DFT results

[r²SCAN] film of AuAl2 on GaAs(100): interface energy = 0.90 J/m²
[r²SCAN] Ba8IrPtAu2 (P2/m): electrons per atom (filled shells, Au 5d) = 9.9, band centre from the Fermi level (filled shells, Au 5d) = -4.81 eV
[r²SCAN] ScHfFeNi (#99): net moment = 0.00 μB/atom
[HSE] Ba3GeO4 (#31): computed least direct gap = 3.59 eV, computed band gap with spin-orbit coupling = 3.58 eV
[r²SCAN with HSE06 band edges] Ba2LaBiO6 (C2/m), O vacancy, site 4i at 0.27 0 0.19 (remark: further charges may be stable): transition level above valence band (+2/0) = 2.13 eV, transition level below conduction band (+2/0) = 1.37 eV
[r²SCAN+rVV10 and r²SCAN] C4H12BKO12Sr (#1) (remark: signs depend on the cell's orientation): piezoelectric stress coefficient (e21) = -0.06 C/m², piezoelectric stress coefficient (e22) = 0.26 C/m², piezoelectric stress coefficient (e23) = -0.21 C/m², piezoelectric stress coefficient (e24) = 0.08 C/m², piezoelectric stress coefficient (e25) = -0.04 C/m², piezoelectric stress coefficient (e26) = 0.01 C/m²
[PET-OMat-S (machine-learned potential)] Cd2Ge3 (#12): volume = 21.8 Å³/atom
[r²SCAN+rVV10] TlLaSiSe4 (#11): mean Bader charge (Tl) = 0.64 e, mean Bader charge (La) = 1.87 e, mean Bader charge (Si) = 2.24 e, mean Bader charge (Se) = -1.19 e
[G₀W₀@r²SCAN (with r²SCAN's spin-orbit coupling added)] Se4S (P3221): computed least direct gap by G0W0 with spin-orbit coupling = 2.61 eV, computed excess of the least direct gap over the band gap by G0W0 with spin-orbit coupling = 0.21 eV
[r²SCAN] Ti4Co7Ge6 (#229): mean phonon frequency (Ti) = 199 cm-1, mean phonon frequency (Co) = 215 cm-1, mean phonon frequency (Ge) = 206 cm-1
[r²SCAN] La3YO6 (#8): highest zone-centre vibration of the computed cell = 546.4 cm⁻¹, energy of mixing from Y2O3 and La2O3 in the C2/m structure = 19.90 meV/atom
[r²SCAN+U] SrFe2(P2O7)2 (#2): largest atomic moment = 4.06 μB, magnetisation = 0.00 T, lead of parallel spins over the best other order = -14 meV per magnetic atom
[r²SCAN+rVV10] Na3Y3ThTe8 (#166): computed least direct gap = 1.52 eV, computed band gap with spin-orbit coupling = 1.22 eV
[r²SCAN] Li7NbO6 (#146): bulk modulus = 102 GPa
[r²SCAN+rVV10] C6H15NO4 (#5): mean Bader charge (C) = 0.34 e, mean Bader charge (H) = 0.20 e, mean Bader charge (O) = -0.97 e, mean Bader charge (N) = -1.15 e
[r²SCAN] ScCuIn (Pmma): states at the Fermi level per eV per atom of its element (Sc 3d) = 0.60, states at the Fermi level per eV per atom of its element (Cu 3d) = 0.062, states at the Fermi level per eV per atom of its element (In 5s) = 0.029, states at the Fermi level per eV per atom of its element (In 5p) = 0.18
[rSCAN] Ag6SbPS6 (#146): computed band gap = 1.26 eV
[HSE] La6RhGe2S14(0 0 1) (#1), outermost layer S, subsurface S and La, from the bulk band edges: surface electron affinity = 3.86 eV
[r²SCAN] tetragonal Mo5Si3, absolute temperature 300 K: cubic forces at classical thermal displacements percent of harmonic = 12, four phonon percent of heat carrying phonons scattering = 2, tunnelling percent of conductivity = 3
[HSE] MgAu2SiTe4 (#121): density = 6.511 g/cm³, mean distance to the nearest neighbour = 2.626 Å, lattice constant a = 6.303 Å, lattice constant c = 12.28 Å, mean distance from the Au site to its 4 nearest neighbours = 2.730 Å
[r²SCAN] LiYBe2H8 (#164): energy above hull = 28 meV/atom, cohesive energy = 3.01 eV/atom, density = 1.79 g/cm³
[r²SCAN+rVV10] perovskite BaZrS3 (#62): mean electron mass = 0.40 m_e
[r²SCAN] U2MnC3 (#71): volume = 13.3 Å³/atom
[optB86b-vdW] W5B21 (#176): isotropic shear modulus = 241 GPa, isotropic Young's modulus = 563 GPa, isotropic Poisson's ratio = 0.170
[r²SCAN+D3(BJ)] HCl (Pnma): hole mass (harmonic mean over directions) = 1.570 m_e
[r²SCAN+rVV10 with HSE06 band edges] Mg2In2Se5 (P-3m1), Pr dopant on an In site, at the defect's most favorable μ limit: formation energy with Fermi level in mid gap = 1.74 eV
[r²SCAN] Mo4InB4 (Immm): net moment = 0.00 μB/atom
[HSE] chalcopyrite ZnSiAs2 (I-42d): computed least direct gap = 1.75 eV, computed band gap with spin-orbit coupling = 1.68 eV; vs observed: smallest direct gap 2.13 eV (chalcopyrite, 298 K), band gap 1.74 eV (chalcopyrite, 298 K, pseudodirect)
[r²SCAN] YGe (#141) (remark: the magnetic order is undecided): net moment = 0.08 μB/atom
[PBEsol+D3(BJ)] ordered Hg0.5Zn0.5S0.5Se0.5 (#25): volume = 22.8 Å³/atom
[r²SCAN+rVV10 with HSE06 band edges] I4/mcm W5Si3(110) on Pbam Bi2Al4O9(010) (remark: this method failed a lab check: a barrier's change between two metals on one substrate): electron barrier = 1.55 eV, hole barrier = 2.31 eV
[r²SCAN] SrPb2PtO6 (#14): reflectance (450 nm) = 22 %, reflectance (550 nm) = 17 %, reflectance (633 nm) = 14 %, reflectance (650 nm) = 15 %